Calculated properties

Ba2TiS4 [Pnma], interstitial Ti; r²SCAN+rVV10 with HSE06 band edges (remark: From another starting structure this defect rearranged the whole cell, so a lower form exists, its energies are upper limits, and its levels may be wrong); zero-phonon line energy E_ZPL for capture of an electron by the defect with charge +3: 1.74 eV; relaxation energy E_rel (electron capture, initial charge +3): 0.43 eV; average phonon energy ⟨ħω⟩ for electron trapping at a defect of charge +3: 33 meV; lower bound on the electron–phonon coupling strength (Huang–Rhys S) for electron capture at defect charge +3: 12.9; classical energy barrier to non-radiative electron capture by the defect in charge state +3: 1.01 eV; Eem (radiative e⁻ capture, initial charge +3): 1.32 eV
cubic GeO6Se2 [Pa-3], Mn substituting for Ge; r²SCAN with HSE06 band edges (remark: further charges may be stable); ZPL (h⁺ capture at q = -1): 3.53 eV; structural relaxation energy after a defect of charge -1 captures a hole: 1.15 eV; average phonon energy ⟨ħω⟩ for hole trapping at a defect of charge -1: 72 meV; emission maximum assuming radiative hole capture by a center of charge -1: 2.38 eV; PL band width W(300 K) for hole capture by the -1 state: 0.72 eV
orthorhombic GeMg2O4 [Imma], Al substituting for Ge; r²SCAN with HSE06 band edges (remark: further charges may be stable); zero-phonon line energy E_ZPL for capture of an electron by the defect with charge 0: 3.13 eV; relaxation energy E_rel (electron capture, initial charge 0): 1.28 eV; average phonon energy ⟨ħω⟩ for electron trapping at a defect of charge 0: 66 meV; lower bound on the electron–phonon coupling strength (Huang–Rhys S) for electron capture at defect charge 0: 19.2; classical energy barrier to non-radiative electron capture by the defect in charge state 0: 0.67 eV; Eem (radiative e⁻ capture, initial charge 0): 1.85 eV
CaAlTaO5 [C2/c], Tb on Ca's site; r²SCAN with HSE06 band edges (remark: further charges may be stable); ZPL (h⁺ capture at q = 0): 4.80 eV; structural relaxation energy after a defect of charge 0 captures a hole: 1.06 eV; average phonon energy ⟨ħω⟩ for hole trapping at a defect of charge 0: 84 meV; classical nonradiative hole-trapping barrier (defect charge 0 before capture): 3.30 eV; emission maximum assuming radiative hole capture by a center of charge 0: 3.74 eV; PL band width W(300 K) for hole capture by the 0 state: 0.73 eV
monoclinic K3O3SV [P2_1/m], Ba substituting for K, at (0.26, 0.25, 0.5) on a 2e lattice site; r²SCAN with HSE06 band edges (remark: further charges may be stable); ZPL (h⁺ capture at q = 0): 3.39 eV; structural relaxation energy after a defect of charge 0 captures a hole: 0.44 eV; average phonon energy ⟨ħω⟩ for hole trapping at a defect of charge 0: 72 meV; HR factor S, lower limit (h⁺ capture, charge state 0): 6.1; classical nonradiative hole-trapping barrier (defect charge 0 before capture): 4.97 eV; emission maximum assuming radiative hole capture by a center of charge 0: 2.95 eV
SrS3 [P-421m], S vacancy, site 4e at 0.18 0.68 0.47; r²SCAN with HSE06 band edges (remark: further charges may be stable); zero-phonon line energy E_ZPL for capture of an electron by the defect with charge +1: 2.12 eV; relaxation energy E_rel (electron capture, initial charge +1): 0.31 eV; average phonon energy ⟨ħω⟩ for electron trapping at a defect of charge +1: 32 meV; lower bound on the electron–phonon coupling strength (Huang–Rhys S) for electron capture at defect charge +1: 9.8; classical energy barrier to non-radiative electron capture by the defect in charge state +1: 2.67 eV; Eem (radiative e⁻ capture, initial charge +1): 1.82 eV
Y2WO6 [P212121], Mg on Y's site, site 4a at 0.02 0.1 0.47; r²SCAN with HSE06 band edges; zero-phonon line energy E_ZPL for capture of an electron by the defect with charge 0: 3.66 eV; relaxation energy E_rel (electron capture, initial charge 0): 1.32 eV; average phonon energy ⟨ħω⟩ for electron trapping at a defect of charge 0: 49 meV; lower bound on the electron–phonon coupling strength (Huang–Rhys S) for electron capture at defect charge 0: 27.0; classical energy barrier to non-radiative electron capture by the defect in charge state 0: 1.05 eV; Eem (radiative e⁻ capture, initial charge 0): 2.35 eV
orthorhombic CdCsHoTe3 [Cmcm], Zr substituting for Ho; r²SCAN+rVV10 with HSE06 band edges; ZPL (h⁺ capture at q = 0): 1.15 eV; structural relaxation energy after a defect of charge 0 captures a hole: 0.29 eV; average phonon energy ⟨ħω⟩ for hole trapping at a defect of charge 0: 15 meV; HR factor S, lower limit (h⁺ capture, charge state 0): 19.8; classical nonradiative hole-trapping barrier (defect charge 0 before capture): 0.63 eV; emission maximum assuming radiative hole capture by a center of charge 0: 0.86 eV